First-principles data

According to AMSET (r²SCAN's bands fitted to HSE06's, with spin-orbit coupling), orthorhombic Cu1 Rb2 S4 Ta1 in Fddd, orthorhombic (temperature: 300, bands: hse06, carriers: holes, doping: 19) has an AMSET-calculated hole mobility μh at 300 K of 2 cm2/V·s, a hole mobility μh at 300 K along the second-highest-mobility axis (AMSET) of 2 cm2/V·s, a polar optical phonon (POP) fraction of intrinsic hole scattering at 300 K of 99 %, an intrinsic hole–polar-phonon scattering rate at 300 K of 519.4 per ps, a μh (p = 10¹⁹ cm⁻³, 300 K, AMSET) of 5 cm2/V·s and a p-type conductivity at p = 10¹⁹ cm⁻³ and 300 K (AMSET) of 8 S/cm.